First-principles data

Task: estimate the rVV10 result for NbSi2C3 (P3m1).
Answer: unit-cell volume (Z = 1) 67.39 Å³

Task: estimate the r²SCAN result for MoPd3Pt3 (P63/m).
Answer: conventional cell volume 210.7 Å³ and number of formula units Z 2

Q: What does GGA-PBE give for In2GaAlO6 (R3)?
A: The cell volume (hexagonal axes) is 331.2 Å³, the number of formula units Z is 3 and the volume per atom is 11.04 Å³.

Task: estimate the GGA-PBE result for AgCuHgI4 (P222).
Answer: unit cell volume 263.4 Å³ and number of atoms in the cell 7